With DFT-r2SCAN, we obtain for KNaNbOF$_{5}$ [P4/nmm] a hole Frohlich coupling of 21.6 and a mean longitudinal polar phonon of 43 meV.

With DFT-r2SCAN, we obtain for Ba$_{3}$ZnSi$_{2}$ [P2$_{1}$/c] a hole Frohlich coupling of 1.56, a hole polaron binding of 31 meV, a hole polaron mass of 2.2 m_e and a mean longitudinal polar phonon of 19 meV.

Calculations on Ba6SeS5 [C2/m] with r2SCAN+rVV10 and r2SCAN yield a hole Frohlich coupling of 3.03, a hole polaron binding of 95 meV, a hole polaron mass of 1.8 m_e and a mean longitudinal polar phonon of 30 meV.

Calculations on Rb$_{2}$CuVS$_{4}$ [Fddd] with r2SCAN+rVV10 and r2SCAN yield a hole Frohlich coupling of 4.05, a hole polaron binding of 83 meV and a mean longitudinal polar phonon of 20 meV.